Formula  Symmetry  Case  Functional  Result
Cs2MnNpO6  No. 139  -  r2SCAN+U  mean Bader atomic volume of cesium 30.7 Å³; mean Bader atomic volume of manganese 11.9 Å³; mean Bader atomic volume of neptunium 13.2 Å³; mean Bader atomic volume of oxygen 14.7 Å³
YCu4In  F-43m  -  DFT (r2SCAN)  E_f -0.30 eV per atom
Mn3Co4Al  I4/mmm  -  DFT (r2SCAN)  DOS(E_F) 0.52 per eV per atom
ordered Ba0.5Sr0.5AgTeF  No. 99  -  DFT (r2SCAN)  single-axis rms displacement u_rms (Ag, 0 K) 0.054 Å; single-axis rms displacement u_rms (Ba, 0 K) 0.039 Å; single-axis rms displacement u_rms (Sr, 0 K) 0.045 Å; single-axis rms displacement u_rms (Te, 0 K) 0.041 Å; single-axis rms displacement u_rms (F, 0 K) 0.067 Å
AgNO2  No. 5  -  r2SCAN+rVV10  K/G 4.75; speed of longitudinal sound waves 3.41 km s⁻¹; v_t 1.38 km s⁻¹; Debye velocity 1.57 km s⁻¹; Debye temperature θ_D 200 K; κ_L,min 0.63 W/(m K)
InGaZnO4  No. 10  (Li_Zn–Mg_Zn) defect complex, modeled as an ordered alloy  PBE0  binding energy of the complex for Li_Zn^{+} + Mg_Zn^{0} -> (Li_Zn–Mg_Zn)^{+} (energy cost of separating the pair) 0.12 eV; binding energy of the complex for Li_Zn^{0} + Mg_Zn^{0} -> (Li_Zn–Mg_Zn)^{0} (energy cost of separating the pair) 0.02 eV; binding energy of the complex for Li_Zn^{-} + Mg_Zn^{0} -> (Li_Zn–Mg_Zn)^{-} (energy cost of separating the pair) 0.03 eV
InP  -  point defect Cu_i  r2SCAN+rVV10 with HSE06 band edges  trap level E_t − E_v (+/0) 1.41 eV; trap depth E_c − E_t (+/0) 0.01 eV
Sr4PoS3  No. 221  -  PET-MAD-S 1.6 (machine-learned potential)  E_f -2.21 eV per atom
La3SnN2  Pmmn  -  r2SCAN+rVV10  rigidity modulus 28.3 GPa; E 73.0 GPa; Poisson's ratio (μ) 0.29; ρ_calc 6.27 g/cc; B 51.6 GPa; A^U 1.4
Zr3NiAl2N  No. 227  -  DFT (r2SCAN)  position of the reflectivity dip 440 nm; reflectivity at the dip wavelength 39 %
Ca2Ni3RhAs4  No. 115  -  DFT (r2SCAN)  V_zz(Ca) -0.27 ×10²¹ V/m²; electric field gradient asymmetry η at the calcium nucleus 0.59; magnitude of the Ca quadrupole coupling constant 0.264 MHz; highest nuclear quadrupole resonance frequency of calcium 0.054 MHz; V_zz(Rh) -3.57 ×10²¹ V/m²; electric field gradient asymmetry η at the rhodium nucleus 0.00
C24H32CuN4O6  No. 2  -  r2SCAN+rVV10  rigidity modulus 5.9 GPa; E 15.8 GPa; Poisson's ratio (μ) 0.33; ρ_calc 1.51 g/cc; B 13.7 GPa; A^U 5.6